Simulation summary

HSE gives MgCu2SnTe4 [Amm2] (remark: doubtful: it includes the strain energy of another functional's geometry) a formation energy from the elements of -0.40 eV atom⁻¹.
r²SCAN gives a-FeP (atomic ratio Fe:P = 87:13) (remark: a learned potential made the glass) a mass per unit volume of 7.27 g/cm3.
r²SCAN gives PtMgNd [P6̄2m, #189] an electron–phonon coupling constant λ of 0.77, a percentage of the electron-phonon coupling constant λ from the three lowest branches of 21 %, a Tc (superconducting, no 4f moments) of 3.6 K, an anisotropic-gap critical temperature with the 4f electrons treated as non-magnetic of 3.8 K, a Tc (McMillan, no 4f moments) of 3.8 K and an Allen-Dynes superconducting critical temperature in the absence of 4f moments of 4.0 K.
r²SCAN gives the (112̄0) face of Ni3Sn-type lanthanum trialuminide [P6₃/mmc, #194] a work function Φ of 3.46 eV.